hybrid DFT (HSE06) gives NaSbTe2 (space group Fdd2) a volume of the conventional unit cell (Z = 8) of 1046 Å³.

PET-MAD-S 1.6 (machine-learned potential) predicts that Be2Pb3S3Se2 (space group R-3m) has a volume of the unit cell (hexagonal axes) of 637.0 Å³ and a number of formula units Z of 3.

revPBE gives PbAl2HfO6 (space group P4/mmm) a volume of the unit cell of 106.6 Å³ and a number of formula units Z of 1.

DFT-PBE gives VNiSi (space group F-43m) a unit cell volume of 164.8 Å³ and a number of formula units Z of 4.